DFT results

Sn(SeO3)2 (P21/c), (10-2)-oriented surface, outermost layer O, subsurface O and O by r²SCAN → surface formation energy 0.63 J/m^2